First-principles data

Cd$_{3}$Hf (I4/mmm) by DFT (r2SCAN) → volume of the conventional unit cell (8 atoms) 167.8 Å³
AsBaFeO (P4/nmm) by DFT (r2SCAN) → volume of the conventional unit cell 180.3 Å³, number of atoms in the cell 8
F$_{6}$FeMn (P2$_{1}$/c) by r2SCAN+U → volume of the conventional unit cell 206.7 Å³, number of formula units Z 2, volume per atom 12.92 Å³
Li3LaBi2 (C2/m) by MACE-MPA-0 (machine-learned potential) → volume of the conventional unit cell 294.2 Å³, number of atoms in the cell 12
O$_{32}$Sr$_{23}$TiZr$_{4}$ (Cmmm) by DFT (r2SCAN) → volume of the conventional unit cell 2058 Å³, number of formula units Z 2
As$_{7}$Fe$_{6}$GeMn$_{2}$ (Pm) by DFT (r2SCAN) → volume of the conventional unit cell 234.2 Å³, number of atoms in the cell 16
B$_{2}$Co$_{3}$Zn$_{2}$ (Cmmm) by HISS (remark: doubtful: the cell isn't fully relaxed) → volume of the conventional unit cell (14 atoms) 142.7 Å³, volume per atom 10.19 Å³
Cl$_{9}$Cr$_{2}$MnRb$_{3}$ (P-3m1) by r2SCAN+U+rVV10 → volume of the conventional unit cell (Z = 1) 370.2 Å³
BaCa2Cu2In2 (R-3m) by DFT (PBEsol) → volume of the conventional unit cell (hexagonal axes) 591.4 Å³, number of formula units Z 3
Hf$_{2}$N$_{3}$Y$_{2}$ (C2/m) by DFT (PBEsol) → volume of the conventional unit cell 207.2 Å³, number of formula units Z 2, volume per atom 14.80 Å³
CaGaRh$_{2}$Si (I4mm) by LAK → volume of the conventional unit cell 179.8 Å³, number of formula units Z 2
Cd2ZnS3 (Imm2) by HSE06+D3 → volume of the conventional unit cell 271.3 Å³, number of formula units Z 2, volume per atom 22.61 Å³
AlPSSe$_{3}$ (P1) by MACE-MPA-0+D3(BJ) (machine-learned potential) → volume of the conventional unit cell (6 atoms) 147.0 Å³, volume per atom 24.50 Å³
Ag$_{3}$Al$_{2}$O$_{4}$ (R-3m) by DFT (r2SCAN) → volume of the conventional unit cell (hexagonal axes, Z = 3) 307.8 Å³, volume per atom 11.40 Å³
Bi$_{2}$CoO$_{6}$Ru (P4/mmm) by DFT (PBEsol) → volume of the conventional unit cell 116.3 Å³, number of atoms in the cell 10
Mg$_{2}$O$_{3}$Zn (C2/m) by DFT (r2SCAN) → volume of the conventional unit cell 226.3 Å³, number of formula units Z 4